DFT results

Task: estimate the DFT-r2SCAN result for CuTaF6 (R-3).
Answer: energy offset between the first and second valence bands 0.00 eV

Task: estimate the r2SCAN+rVV10 result for AgBiSBr2 (Cmcm).
Answer: energy offset between the first and second valence bands 0.57 eV

Task: estimate the DFT-r2SCAN result for RbKTeO3 (P-3).
Answer: energy offset between the first and second valence bands 0.04 eV

Task: estimate the r2SCAN+rVV10 result for TlIrH2Cl8 (P-1).
Answer: energy offset between the first and second valence bands 0.28 eV

Q: What does r2SCAN+rVV10 give for BiCuP2Se6 (P-31c)?
A: The energy offset between the first and second valence bands is 0.00 eV.

Task: estimate the r2SCAN+rVV10 result for K3BiS3 (P213).
Answer: energy offset between the first and second valence bands 0.00 eV

Task: estimate the DFT-r2SCAN result for BiCuO3 (Pnma).
Answer: energy offset between the first and second valence bands 0.00 eV

Task: estimate the r2SCAN+rVV10 result for C9H14N2O2 (P21).
Answer: energy offset between the first and second valence bands 0.02 eV

Task: estimate the DFT-r2SCAN result for LiAgPb2F6 (R-3).
Answer: energy offset between the first and second valence bands 0.00 eV

Q: What does r2SCAN+rVV10 give for RbAg2PSe4 (I-42m)?
A: The energy offset between the first and second valence bands is 0.93 eV.

Task: estimate the DFT-r2SCAN result for LiAcCd2O4 (Cmcm).
Answer: energy offset between the first and second valence bands 0.09 eV

Q: What does DFT-r2SCAN give for Ag2HfS3 (Cmce)?
A: The energy offset between the first and second valence bands is 0.23 eV.

Q: What does r2SCAN+rVV10 give for Cs2SnO12H6 (P-3)?
A: The energy offset between the first and second valence bands is 0.00 eV.

Q: What does DFT-r2SCAN give for BaSi2 (P4332)?
A: The energy offset between the first and second valence bands is 0.40 eV.

Task: estimate the r2SCAN+rVV10 result for Sr3Th2ZrP6 (C2/m).
Answer: energy offset between the first and second valence bands 0.00 eV

Task: estimate the DFT-r2SCAN result for HoHSe (P-6m2).
Answer: energy offset between the first and second valence bands 1.02 eV

Q: What does DFT-r2SCAN give for HfRuIrAl (F-43m)?
A: The energy offset between the first and second valence bands is 0.00 eV.

Task: estimate the r2SCAN+rVV10 result for C15H8N2OS (P21).
Answer: energy offset between the first and second valence bands 0.10 eV

Q: What does DFT-r2SCAN give for Cs2CdH4 (Pnma)?
A: The energy offset between the first and second valence bands is 0.00 eV.

Task: estimate the r2SCAN+rVV10 result for C11H7ClFN3O (P-1).
Answer: energy offset between the first and second valence bands 0.14 eV

Q: What does r2SCAN+rVV10 give for Cd3Te2S (P3m1)?
A: The energy offset between the first and second valence bands is 0.00 eV.

Task: estimate the r2SCAN+rVV10 result for La3AgSiTe7 (P63).
Answer: energy offset between the first and second valence bands 0.01 eV

Q: What does r2SCAN+rVV10 give for WMo2Se6 (P3m1)?
A: The energy offset between the first and second valence bands is 0.10 eV.

Task: estimate the DFT-r2SCAN result for SrSeO3 (P21/m).
Answer: energy offset between the first and second valence bands 0.00 eV